Q: What does r²SCAN give for BaCO3 [R3m]?
A: The theoretical energy gap of the non-polar reference is 4.78 eV.

Task: estimate the r²SCAN result for Ge2Ta2O7 [Cmc2_1, no. 36].
Answer: theoretical energy gap of the non-polar reference 2.53 eV

Task: estimate the r²SCAN result for KCa2(HPO4)(H2PO4)3·2H2O [P1, no. 1].
Answer: theoretical energy gap of the non-polar reference 6.09 eV

Task: estimate the r²SCAN result for TaLi3O4 [Pmn2_1, no. 31].
Answer: theoretical energy gap of the non-polar reference 4.45 eV

Q: What does r2SCAN+U give for MgFeO5P [Cc, no. 9]?
A: The theoretical energy gap of the non-polar reference is 2.48 eV.

Q: What does r²SCAN give for WSb2O6 [P2_1, no. 4]?
A: The theoretical energy gap of the non-polar reference is 0.78 eV.

Q: What does r²SCAN give for Ga6Ca5O14 [Cmc2_1, no. 36]?
A: The theoretical energy gap of the non-polar reference is 3.52 eV.

Task: estimate the r2SCAN+rVV10 result for BaUI6 [Cc].
Answer: theoretical energy gap of the non-polar reference 0.88 eV